Simulation summary

At the PBEsol+DMFT level, Pd2 Si3 in P63/mmc (uniaxially strained by +2.4% along [0001], zero transverse strain) shows a Sommerfeld coefficient γ of 3.570 mJ/(mol K²).
According to PBEsol+DMFT, Ti4N3SO in Cm (-0.8% biaxial strain in the (001) plane) has a Sommerfeld coefficient γ of 10.683 mJ/(mol K²).
According to PBEsol+DMFT, Ta3W2Co in P4/mmm has a Sommerfeld coefficient γ of 13.566 mJ/(mol K²).
At the PBEsol+DMFT level, Ir1 Nb8 in Fmmm shows a Sommerfeld coefficient γ of 19.890 mJ/(mol K²).
According to PBEsol+DMFT, a (100)-oriented Co2 Ga2 Sr1 surface in I4/mmm (film 8.3 angstroms in thickness) has a Sommerfeld coefficient γ of 25.885 mJ/(mol K²).
At the PBEsol+DMFT level, V5S8 (pentavanadium octasulfide) in C2/m shows a Sommerfeld coefficient γ of 67.41 mJ/(mol K²).
According to PBEsol+DMFT, Co2Ge (dicobalt germanide) in P4/nmm has a Sommerfeld coefficient γ of 26.556 mJ/(mol K²).
At the PBEsol+DMFT level, NiGe (nickel monogermanide) in P4/nmm shows a Sommerfeld coefficient γ of 1.652 mJ/(mol K²).
According to PBEsol+DMFT, Al3 Nb2 W1 in R-3m has a Sommerfeld coefficient γ of 10.062 mJ/(mol K²).
According to PBEsol+DMFT, HfCoPt2 in P4/mmm has a Sommerfeld coefficient γ of 18.112 mJ/(mol K²).
At the PBEsol+DMFT level, RuPdNi2B2 in Fmm2 (-2.4% biaxial strain in the (010) plane) shows a Sommerfeld coefficient γ of 7.176 mJ/(mol K²).
At the PBEsol+DMFT level, a (010)-oriented Mo1 Ni1 Ru1 surface in P21/m (film 4.2 angstroms in thickness) shows a Sommerfeld coefficient γ of 11.826 mJ/(mol K²).
According to PBEsol+DMFT, Co2 Sn3 in P63/mmc has a Sommerfeld coefficient γ of 10.810 mJ/(mol K²).
At the PBEsol+DMFT level, Ag1 Cu2 In1 Pd2 in P-6m2 shows a Sommerfeld coefficient γ of 4.722 mJ/(mol K²).
At the PBEsol+DMFT level, a (100)-oriented Sb2 Ti8 Zn1 surface in C2/m (film 13.5 angstroms in thickness) shows a Sommerfeld coefficient γ of 38.39 mJ/(mol K²).
At the PBEsol+DMFT level, Co1 Pb1 S2 in P4/nmm shows a Sommerfeld coefficient γ of 24.372 mJ/(mol K²).
According to PBEsol+DMFT, In1 La2 Rh2 in P4/mbm has a Sommerfeld coefficient γ of 6.545 mJ/(mol K²).
At the PBEsol+DMFT level, In3 Mo2 Sb1 in Fmm2 shows a Sommerfeld coefficient γ of 6.366 mJ/(mol K²).
According to PBEsol+DMFT, CoB (cobalt monoboride) in Pnma has a Sommerfeld coefficient γ of 0.482 mJ/(mol K²). Experimentally, it has a Sommerfeld coefficient of 0.66 mJ/(mol K²).
According to PBEsol+DMFT, FeB (iron monoboride) in P-6m2 (+1.5% isotropic strain within the (11-20) plane) has a Sommerfeld coefficient γ of 2.812 mJ/(mol K²). Experimentally, unstrained FeB (Pnma) has a Sommerfeld coefficient of 10.33 mJ/(mol K²).
According to PBEsol+DMFT, Au3 Ni1 in I4/mmm has a Sommerfeld coefficient γ of 9.956 mJ/(mol K²).
According to PBEsol+DMFT, Ir4 Ni1 Si2 in R-3m (+4.5% isotropic strain within the (0001) plane) has a Sommerfeld coefficient γ of 13.531 mJ/(mol K²).
According to PBEsol+DMFT, Al1 Co1 Ga1 Sc4 Zn1 in R-3m (2/2 superlattice) has a Sommerfeld coefficient γ of 13.592 mJ/(mol K²).
According to PBEsol+DMFT, Mg1 Rh2 Ta1 in P4/mmm has a Sommerfeld coefficient γ of 7.748 mJ/(mol K²).